Calculated properties

Crystal & Space group & Theory & Result \\
\hline
Sc3ZnC & Cmcm & DFT-PBEsol & unit cell volume (20 atoms) 349.4 Å³ \\
MgZnAl8Hf2N12 & Cm & PET-OMAD-S (machine-learned potential) & conventional cell volume (48 atoms) 545.7 Å³ \\
Al₂BiP & I4̄2d, #122 & DFT-r2SCAN & unit-cell volume (16 atoms) 408.0 Å³; volume per atom 25.50 Å³ \\
CaCoGe & P4/nmm, #129 & DFT-r2SCAN & unit cell volume 114.5 Å³; number of formula units Z 2; volume per atom 19.09 Å³ \\
InAu₂SnBi & C2/m, #12 & HISS & unit-cell volume 499.3 Å³; number of atoms in the cell 20; volume per atom 24.97 Å³ \\
Y₂NiN₂ & I4/mmm, #139 & DFT-PBEsol & unit-cell volume 139.3 Å³; number of formula units Z 2 \\
Ba3Cr2MnRu3H18 & Cc & DFT-r2SCAN & cell volume (Z = 4) 1237 Å³ \\
Ir₂PtCu₂Al₃ & Cmm2, #35 & DFT-PBEsol & unit cell volume 215.3 Å³; number of formula units Z 2 \\
Co₃Rh₅ & Cmmm, #65 & DFT-r2SCAN & unit cell volume (16 atoms) 208.0 Å³ \\
Li2ZnSiO4 & Pmn21 & DFT-HSE06 & volume of the unit cell (16 atoms) 162.1 Å³ \\
CsInCl₃ & I4/m, #87 & DFT-PBEsol & unit-cell volume (100 atoms) 3110 Å³ \\
Ba17Ca9PdO27 & Cm & PBE0 & volume of the unit cell (Z = 2) 1971 Å³ \\